Q: What does HSE give for triclinic C₁₂H₁₆N₂O₄ (P-1)?
A: The calculated direct band gap is 2.59 eV and the calculated band gap with SOC is 2.59 eV.

Task: estimate the vdW-DF2 result for orthorhombic Cs₂PdF₃I (Amm2) (remark: doubtful).
Answer: directionally averaged hole effective mass (harmonic mean) 1.286 m0

Task: estimate the PET-OMat-S (machine-learned potential) result for tetragonal HfW₅Ga₂ (P-4m2) (remark: without LO-TO splitting).
Answer: highest Γ-point phonon frequency 267 cm^-1

Q: What does HSE06 with spin–orbit coupling give for p-type conduction in monoclinic ordered GeSe₀.₅S₀.₅ (P2₁/m)?
A: The peak thermoelectric power factor per relaxation time at 300 K is 12 ×10¹⁰ W/(m K² s), the peak thermoelectric power factor per relaxation time at 600 K is 32 ×10¹⁰ W/(m K² s) and the peak thermoelectric power factor per relaxation time at 900 K is 50 ×10¹⁰ W/(m K² s).

Q: What does r²SCAN give for monoclinic La₂Cu₃Au₂ (C2/m)?
A: The ε′(633 nm) is -8.6 and the Im(ε) at 633 nm is 13.

Q: What does r²SCAN give for hexagonal CaTa₄O₁₁ (P6₃22)?
A: The specific isochoric heat capacity cv at T = 298 K is 0.318 J/g·K.

Task: estimate the r²SCAN+U result for monoclinic Fe₂Ge₃O₈ (C2/m).
Answer: electron density-of-states effective mass 0.35 m0, effective density of states in the conduction band at 300 K 5.2e+18 cm^-3, separation between the lowest conduction band and the next one of the same spin 1.37 eV, effective mass of a hole (m*h) 14 m0, hole DOS mass mdh 20 m0 and VB effective density of states at 300 K 2.2e+21 cm^-3

Task: estimate the r²SCAN result for tetragonal Ti₂VMo₅ (I4/mmm).
Answer: modulus of elasticity in shear 41.2 GPa, modulus of elasticity in tension 116 GPa, Poisson's ratio σ 0.41, mass density 8.52 g/cm^3, K 217 GPa and universal elastic anisotropy index 2.1

Task: estimate the r²SCAN+rVV10 result for P-3m1 Ge₂Sb₂Te₅(0001) with a Fd-3m YPt₂(111) overlayer.
Answer: shortest interatomic distance across the interface 2.57 Å and interface dipole (ID) -0.61 eV

Task: estimate the r²SCAN result for monoclinic Pt₂AuZn₆ (C2/m).
Answer: plasma frequency ωp 6.49 eV, rms electron group velocity at EF 9.84 ×10⁵ m/s, λ × ρ0 12.2 ×10⁻¹⁶ Ω m², ωp,min 5.92 eV, Drude plasma energy (maximum over directions) 7.48 eV and best-axis ρλ 9.30 ×10⁻¹⁶ Ω m²

Task: estimate the HSE result for trigonal Pb₃Bi₂Te₆ (P3₁12).
Answer: calculated direct band gap 1.12 eV

When NaTaO3 (Pnma) is measured, the band gap is 4.0 eV (perovskite, powder, solid-state synthesis at 850 °C) and the density is 7.127 g/cm³ (single crystal).
Q: What does PBE0 give for orthorhombic NaTaO₃ (Pnma)?
A: The calculated direct band gap is 4.93 eV, the calculated band gap with SOC is 4.82 eV, the mass density is 7.12 g/cm^3 and the ΔE vs. competing phases is -52 meV atom⁻¹.